Si3Ge6C in R3m, #160 by PET-OMat-S (machine-learned potential) → unit cell volume (hexagonal axes, Z = 3) 610.7 Å³
TaV4Mo5 in P4/mmm, #123 by DFT-PBEsol → unit cell volume 144.9 Å³, number of atoms in the cell 10
ScTi3N4 in Pm-3m, #221 by SevenNet-0 (machine-learned potential) → cell volume 80.10 Å³, number of formula units Z 1, volume per atom 10.01 Å³
HfZrO4 in P2_1/m, #11 by DFT-PBE → unit-cell volume (12 atoms) 137.3 Å³